Computed values

r²SCAN+rVV10 run on rhombohedral sodium metaniobate in R3c finished: unit cell volume (hexagonal axes) = 355.2 Å³, number of atoms in the cell = 30
DFT-r2SCAN run on GaAsO3 in P63mc finished: unit cell volume = 131.3 Å³, number of atoms in the cell = 10
MACE-MPA-0 (machine-learned potential) run on D023 hafnium trialuminide in I4/mmm finished: unit cell volume = 270.7 Å³, number of atoms in the cell = 16
DFT-PBEsol run on Cd2Si2PSb2As in C2 finished: unit cell volume = 412.6 Å³, number of formula units Z = 2
DFT-r2SCAN run on KMnSb in P4/nmm finished: unit cell volume (6 atoms) = 177.8 Å³
PET-OMat-S (machine-learned potential) run on intermetallic LaZr2Ir2 in I4/mmm finished: unit cell volume = 230.3 Å³, number of formula units Z = 2, volume per atom = 23.03 Å³
PET-OMat-S (machine-learned potential) run on SnFCl in P4/nmm finished: unit cell volume (Z = 2) = 121.7 Å³
r²SCAN+D3(BJ) run on Nb2O2I3Br in P1 finished: unit cell volume = 209.2 Å³, number of atoms in the cell = 8, volume per atom = 26.15 Å³
r²SCAN+rVV10 run on Li4MnZr2Cl12 (lithium manganese zirconium chloride) in Cmmm finished: unit cell volume (38 atoms) = 808.6 Å³
PBE+U run on CaCrNbO5 (calcium chromium niobium oxide) in C2/c finished: unit cell volume = 440.6 Å³, number of formula units Z = 4, volume per atom = 13.77 Å³
r²SCAN+SOC run on TiMoC (titanium molybdenum carbide) in I41md finished: unit cell volume = 154.8 Å³, number of atoms in the cell = 12
DFT-PBE run on LiPt6Pd in P4/mmm finished: unit cell volume (Z = 1) = 120.4 Å³, volume per atom = 15.04 Å³
SevenNet-l3i5 (machine-learned potential) run on kesterite Cu2ZnGeTe4 finished: unit cell volume (16 atoms) = 447.6 Å³
HISS run on GaAl3N2P2 in P3m1 finished: unit cell volume = 120.4 Å³, number of formula units Z = 1, volume per atom = 15.06 Å³
B3LYP run on hcp Tb in P63/mmc finished: unit cell volume (2 atoms) = 68.04 Å³
DFT-r2SCAN run on Au4Bi4O4Se3S in Imm2 finished: unit cell volume = 619.7 Å³, number of formula units Z = 2
r²SCAN+rVV10 run on CsBiZnTe3 (cesium bismuth zinc telluride) in Cmcm finished: unit cell volume (24 atoms) = 871.9 Å³
DFT-r2SCAN run on Cd4Zn2Se2Te3S in P1 finished: unit cell volume (Z = 1) = 347.2 Å³
DFT-r2SCAN run on intermetallic TiBe4 in I4/mmm finished: unit cell volume (10 atoms) = 99.20 Å³
PBE+rVV10L run on L12 La3In in Pm-3m finished: unit cell volume (Z = 1) = 128.1 Å³
DFT-r2SCAN run on ordered Zn0.5Cd0.5Sb2 in Pc finished: unit cell volume = 401.9 Å³, number of atoms in the cell = 12
DFT-HSE06 run on CsHg2GaTe4 (cesium mercury gallium telluride) in I222 finished: unit cell volume = 658.2 Å³, number of formula units Z = 2
DFT-r2SCAN run on GaSb in Fm-3m finished: unit cell volume = 189.3 Å³, number of formula units Z = 4
PET-OMat-S (machine-learned potential) run on SnPb3SSe2Te in Pmmm finished: unit cell volume = 240.2 Å³, number of atoms in the cell = 8, volume per atom = 30.03 Å³